Compound; Space group; System; Theory; Result
Cs2RbAg3Sb2; R-3m; -; r2SCAN+rVV10; "n(Sb 5s) per atom summed over filled states 1.7; centroid of the occupied Sb 5s PDOS (E_VBM = 0) -8.19 eV; n(Sb 5p) per atom summed over filled states 4.4; centroid of the occupied Sb 5p PDOS (E_VBM = 0) -1.04 eV"
monoclinic N4P2SSi; #9; -; r2SCAN+rVV10; net magnetic moment μ 0.0 μ_B/atom
Ca2Ir5B4; Fmmm; neutral Ir vacancy (site 3 of 3), 44-atom cell; HISS; electronic density of states near the Fermi level (within about 0.4 eV) 0.227 states/eV per atom
cubic LiBr (100)/monoclinic CaGa4O7 (110); -; -; r2SCAN+rVV10; "ideal work of separation (W_sep) 1.01 J/m2; minimum atom–atom distance between film and substrate 1.80 Å; interfacial dipole 0.152 eV"
chalcopyrite MgP2Si; -; Si(P) center; hybrid DFT (HSE06); "(0/+) CTL above the VBM 0.62 eV; (0/+) CTL below the CBM 1.38 eV; (−/0) CTL above the VBM 1.22 eV; (−/0) CTL below the CBM 0.78 eV"
tetragonal AgAl4Y2Zn3; #115; -; DFT (r2SCAN); "intraband plasma frequency 4.88 eV; Fermi-surface rms average of vF 7.34 ×10⁵ m/s; electrical resistivity times electron MFP 15.9 ×10⁻¹⁶ Ω m²; smallest intraband plasma frequency 4.73 eV; plasma frequency along the direction where it is highest 4.96 eV; resistivity–mean free path product along the best axis 15.3 ×10⁻¹⁶ Ω m²"
paraelectric Al2BaO4; -; (0001) in-plane biaxial strain of +2.4%, no out-of-plane cell relaxation; MACE-MPA-0 (machine-learned potential); "strain-induced change in total energy 10.63 meV/atom; avg. in-plane stress (+ = tension) 4.350 GPa"
chalcopyrite As2SiZn; #122; Cd(Zn) center, 1 of 8 replaced; DFT (r2SCAN); substitution energy 0.5 eV
rhombohedral Pt4Zr3 (3-2-12); #148; -; DFT (r2SCAN); surface energy γ 1.7 J/m2
BiCu3Se4; I-42m; -; DFT (r2SCAN); "modulus of elasticity in shear 16.9 GPa; modulus of elasticity 46.6 GPa; Poisson's ratio σ 0.38; D_calc 6.36 g cm⁻³; K 63.8 GPa; universal elastic anisotropy index 0.42"
GeSi2; I-4m2; -3% biaxial strain in the (001) plane; PET-MAD-S 1.6 (machine-learned potential); "strain-induced change in total energy 17.44 meV/atom; avg. in-plane stress (+ = tension) -4.626 GPa"
monoclinic CaO6P2; #9; Mg(Ca) center, Wyckoff 4a (-0.0, 0.43, 0.51), at the chemical potential limit that most favors the defect; r2SCAN with HSE06 band edges; defect formation enthalpy with the Fermi energy at midgap 0.81 eV